EuPd2 (Fd-3m); r2SCAN meta-GGA; L* 80; colour parameter a* -4; CIELAB b* (+ yellow, − blue) 1; CIELAB chroma C* 4
tetragonal Cr5B3(112)/orthorhombic Bi2O2S(011) interface, coincidence cell 2; r2SCAN+rVV10 (remark: this method failed a lab check: work of separation); separation work 2.83 J/m2
GaInNiF6(11-22) slab (P312, No. 149), terminated by F over NiInGaF4; r2SCAN+U; site-projected magnetic moment of the outermost Ni atoms 1.70 Bohr magnetons
CrKRb2I6 (R-3, No. 148); HSE06 hybrid DFT; calculated electronic band gap 2.03 eV
NiMn3 (P63/mmc, No. 194); r2SCAN meta-GGA; unscreened plasma frequency 3.44 eV; Fermi velocity vF (rms) 3.67 ×10⁵ m/s; ρ0 × λ 16.6 ×10⁻¹⁶ Ω m²; lowest plasma frequency ωp 2.96 eV; maximum plasma frequency 4.24 eV; ρ × λ (best axis) 11.3 ×10⁻¹⁶ Ω m²
WTaN2 (P-6m2, No. 187), (0001) in-plane biaxial strain of -3.6%; GGA-PBEsol; unit-cell edge length a 2.783 Å; unit cell dimension c 5.861 Å; crystal density 16.59 g/cm3; mean nearest-neighbor separation 2.166 Å; shortest N–neighbor distance in the first coordination shell 2.158 Å; longest N–X distance (X = first-shell neighbor) 2.191 Å
HfSc2S5 (Cmcm, No. 63); r2SCAN+SOC; intrinsic Seebeck coefficient at 900 K 510 μV/K
TiNbCP (P-6m2); r2SCAN meta-GGA; magnitude of CQ(Nb) 9.80 MHz; highest pure quadrupole resonance frequency of niobium 1.63 MHz; Vzz at the C nucleus 0.27 ×10²¹ V/m²; ηQ(C) 0.00
RhMg4 (I4/m, No. 87); r2SCAN meta-GGA; Re εr at 633 nm wavelength -1.6; ε2 at 633 nm 15
FePtCaSi2 (I-4m2, No. 119); PET-OMat-S (machine-learned potential); min. optical phonon freq. at Γ (imag. as negative) 159.3 cm^-1
ErSCl (Pmmn, No. 59), valence-band holes; HSE06 hybrid DFT; Seebeck coefficient S at T = 300 K and doping concentration 1e+18 cm⁻³ 564 μV/K; Seebeck coefficient S at T = 300 K and doping concentration 1e+19 cm⁻³ 368 μV/K; Seebeck coefficient S at T = 300 K and doping concentration 1e+20 cm⁻³ 183 μV/K; Seebeck coefficient S at T = 300 K and doping concentration 1e+21 cm⁻³ 47 μV/K
Sc2Fe9Ga8 (R-3m); r2SCAN meta-GGA; Sc-3d N(EF) per eV per Sc atom 0.44; Fe-3d N(EF) per eV per Fe atom 0.52; Ga-4s N(EF) per eV per Ga atom 0.019; Ga-4p N(EF) per eV per Ga atom 0.17
NiCa4 (Pm-3m, No. 221); r2SCAN meta-GGA; average Ca Bader charge 0.83 e; average Ni Bader charge -3.31 e
Sr4Zn (I4/m), (101) surface, 14.9 Å film; GGA-PBEsol; surface energy 0.57 J/m2
Sr2MgTeO6 (C2/m); r2SCAN shifted to the HSE06 gap; photon energy hν at the 1 per micron onset of direct absorption 5.33 eV; calculated blueshift of the absorption onset from the bandgap 0.74 eV; photon energy hν at the 10 per micron onset of direct absorption 5.87 eV; optical absorption coefficient for vertical transitions at a wavelength of 589 nm 0.00 per μm; ideal solar cell efficiency for a 0.5 μm thick absorber with direct absorption only 0.0 %
Y3RhGe3 (C2/m); r2SCAN meta-GGA; modulus of rigidity (G) 58.4 GPa; modulus of elasticity 145 GPa; negative ratio of transverse to axial strain 0.24; crystal density 6.57 g/cm3; bulk modulus of elasticity 94.5 GPa; universal anisotropy index A^U 0.18
Hf2Nb4C3As3 (C2/c); r2SCAN meta-GGA; average Hf Bader charge 1.83 e; average Nb Bader charge 1.49 e; average C Bader charge -1.97 e; average As Bader charge -1.23 e
CH3Cl3Sn (Pnma, No. 62); rSCAN; calculated electronic band gap 4.45 eV
P63/mmc Mg(0001) on P-4m2 AlInP2(112) [zincblende (110)]; r2SCAN+rVV10 with HSE06 band edges (remark: this method failed a lab check: a barrier's change between two metals on one substrate); Schottky barrier height for electrons 0.848 eV; Schottky barrier height for holes 1.34 eV
Sn2HfO6 (Pmma, No. 51); HSE06 hybrid DFT; magnetic moment per atom 0.00 Bohr magnetons per atom
zinc-blende ZnS (F-43m, No. 216), vacancy–silver defect pair (Vac(S)–Ag(Zn)); HSE06 hybrid DFT; transition level (-/+) above Ev 1.55 eV; transition level (-/+) below Ec 1.82 eV
ZnMgO2 (Pna21, No. 33); r2SCAN meta-GGA; αe 1.15; polaron binding energy E_pol (electron) 90 meV; electron polaron effective mass 0.39 m_0; hole Fröhlich parameter αh 3.57; binding energy of the hole polaron 289 meV; hole-polaron mass m_pol 8.4 m_0
CoPtZr2 (P21/m, No. 11); MACE-MPA-0 (machine-learned potential); min. optical phonon freq. at Γ (imag. as negative) 55.81 cm^-1
Li3PSe4(120) slab (Pmn21, No. 31); r2SCAN+rVV10; surface energy 0.32 J/m2